First-principles data

GeSbTe3(0001) slab (R-3), terminated by 3 Te over Ge by r²SCAN+rVV10 -> Δz of surface Te (positive away from the slab center) 0.01 Å
zirconium niobium oxide ZrNb3O6 (R-3), (10-11) slab, terminated by O over O and ZrNb by r2SCAN meta-GGA -> Δz of surface O (positive away from the slab center) -0.04 Å
TmPdAl (Pnma), (100) surface, ending in Tm over Al by r2SCAN meta-GGA -> Δz of surface Tm (positive away from the slab center) -0.21 Å
chalcopyrite BeGeAs2(110) slab, terminated by As over BeGe by r2SCAN meta-GGA -> Δz of surface As (positive away from the slab center) 0.08 Å
La3Ni2O7 (Cmcm), (201) surface, ending in Ni over La and 2 O by r2SCAN meta-GGA -> Δz of surface Ni (positive away from the slab center) -0.32 Å
Sr3SiO5 (P4/ncc), (101) surface, ending in half a plane of O over O by r2SCAN meta-GGA -> Δz of surface O (positive away from the slab center) -0.57 Å
bismuth sulfide Bi3S4 (C2/m), (001) slab, terminated by a half layer of S over a half layer of Bi, a half layer of S and Bi by r²SCAN+rVV10 -> Δz of surface S (positive away from the slab center) -0.28 Å
Sb4S3(0001) slab (R-3m), terminated by Sb over Sb and S by r²SCAN+rVV10 -> Δz of surface Sb (positive away from the slab center) 0.13 Å
rubidium molybdenum sulfide Rb2MoS4 (Pnma), (001) slab, terminated by Rb over 2 S by r²SCAN+rVV10 -> Δz of surface Rb (positive away from the slab center) -0.03 Å
copper ruthenium oxide CuRu2O6 (P42/mnm), (001) slab, terminated by RuO2 over CuO2 by r2SCAN meta-GGA -> Δz of surface Ru (positive away from the slab center) -0.08 Å
barium calcium antimonide BaCa2Sb2 (P-3m1), (10-10) slab, terminated by a half layer of Ba over CaSb by r²SCAN+rVV10 -> Δz of surface Ba (positive away from the slab center) -0.35 Å
NdZnSn intermetallic (P63/mmc), (10-10) slab, terminated by 0.5 Nd (out of 2 Nd) over Zn (out of ZnSn), Sn (out of ZnSn), 1.5 Nd (out of 2 Nd) and ZnSn by r2SCAN meta-GGA -> Δz of surface Nd (positive away from the slab center) -0.24 Å